Calculated properties

| compound | symmetry | system | functional | remark | result |
|---|---|---|---|---|---|
| ZnBeSe2 | Pmn21, no. 31 | (110) facet | r2SCAN meta-GGA | - | γ_surf 0.4 J/m2 |
| Ag2Hf(BO3)2 | C2/m | holes | r²SCAN+SOC | - | maximum S²σ/τ at 300 K 12 ×10¹⁰ W/(m K² s); maximum S²σ/τ at 600 K 25 ×10¹⁰ W/(m K² s); maximum S²σ/τ at 900 K 29 ×10¹⁰ W/(m K² s) |
| L12 Ni3Ge | Pm-3m | - | r2SCAN meta-GGA | - | bulk modulus 215 GPa |
| TiNb2Si2 | P4/mbm, no. 127 | -2.25% biaxial strain in the (001) plane | DFT (PBEsol) | - | calculated band gap 0.0 eV |
| YAgSSe | Cmm2, no. 35 | +0.75% uniaxial strain along [010] | r²SCAN+D3(BJ)-ATM | - | elastic strain energy 0.367 meV per atom; uniaxial stress σ (positive in tension) 0.685 GPa |
| La3NiSn7 | Amm2, no. 38 | - | r2SCAN meta-GGA | - | bulk modulus 63 GPa |
| Ta2VW3 | P4/mmm | - | r2SCAN meta-GGA | - | V/N 16 Å3/atom |
| GeIrO3 | R-3, no. 148 | - | r2SCAN meta-GGA | - | V/N 15 Å3/atom |
| Hf4CuSi3 | Pmm2, no. 25 | - | r2SCAN meta-GGA | - | unscreened free-electron (Drude) plasma energy 3.69 eV; minimum principal-axis bare plasma energy ħω_p,min 2.60 eV; lowest plasmon energy 18.12 eV; α_s (opaque sample) 48 %; light transmittance τ_v of a 10 nm layer 26 %; spectral width of the hyperbolic regime 0.00 eV |
| Pb2SnS2Se | P3m1, no. 156 | - | HSEsol | doubtful: the gap is so narrow that the bands may be inverted | average electron effective mass 0.13 m0 |
| ZrPd2 | Immm | - | r²SCAN+rVV10 | - | net spin moment 0.0 μB per atom |
| Ca3MgSe4 | Cmmm, no. 65 | - | r²SCAN+rVV10 | - | V/N 24 Å3/atom |
| tetragonal Ba2YCu3O6 | - | (101) facet, CuO termination above Ba | r2SCAN meta-GGA | - | μ_loc (topmost Cu atoms) 0.50 μB |
| Ba2Sr(PO4)2 | R-3m, no. 166 | electrons | r²SCAN+SOC | - | maximum S²σ/τ at 300 K 13 ×10¹⁰ W/(m K² s); maximum S²σ/τ at 600 K 31 ×10¹⁰ W/(m K² s); maximum S²σ/τ at 900 K 51 ×10¹⁰ W/(m K² s) |
| Nb2CuSn | P4/mmm, no. 123 | - | r2SCAN meta-GGA | - | niobium 4d density of states at the Fermi energy per eV per niobium atom 0.60; copper 3d density of states at the Fermi energy per eV per copper atom 0.13; tin 5s density of states at the Fermi energy per eV per tin atom 0.038; tin 5p density of states at the Fermi energy per eV per tin atom 0.16 |
| Sc8AlIn3Se4 | R-3m, no. 166 | - | r2SCAN meta-GGA | - | ρ 4.901 g/cm3; average nearest-neighbour interatomic distance 2.770 Å; lattice parameter along the a axis 7.364 Å; length of lattice vector c 22.66 Å; average distance from In to its 6 nearest neighbors 3.001 Å; average distance from Al to its 6 nearest neighbors 2.969 Å |
| Cs2CdZn3F12 | R-3m, no. 166 | - | r2SCAN meta-GGA | - | magnetisation μ_0M 0.081 T; P(E_F) -93 % |
| La3TeO6Cl3 | P63/m, no. 176 | - | r2SCAN meta-GGA | - | Te 5p PDOS per atom integrated over occupied states 1.3; Te 5p-band center vs. VBM (occupied states) -4.87 eV; Cl 3p PDOS per atom integrated over occupied states 5.4; Cl 3p-band center vs. VBM (occupied states) -1.56 eV; O 2p PDOS per atom integrated over occupied states 4.8; O 2p-band center vs. VBM (occupied states) -1.83 eV |
| PdAu5 | C2/m | - | DFT (PBEsol) | - | ΔE_f 0.0 eV/atom |
| Y2ZrP3 | I4/mmm, no. 139 | - | r2SCAN meta-GGA | - | absorption cross section per unit volume of a small sphere in water from 400 to 700 nm 12 μm²/μm³; absorption cross section per unit volume of a small sphere in water from 700 to 1350 nm 12 μm²/μm³ |
| Zn2GeS2 | Imm2 | - | r2SCAN meta-GGA | - | ρ 4.38 g/cm3; energy relative to competing phases 50 meV per atom; cohesive energy E_c 3.28 eV/atom |
| MnSi2 | I4/mmm, no. 139 | wavelength: 633, thickness: 10 | r²SCAN, from the optical spectrum | - | plasma frequency ω_p of the free electrons 2.95 eV |
| Pd2PtZn2 | Cmmm, no. 65 | - | r2SCAN meta-GGA | - | average imaginary part of the interband relative permittivity (800–2500 nm) 24 |
| layered perovskite La2Ti2O7 | P21, no. 4 | at 300 K | r2SCAN meta-GGA | - | median phonon group velocity (heat-carrying modes, κ_max direction) 1.9 km s⁻¹; median τ of heat-carrying phonons along the κ_max direction 1.7 ps |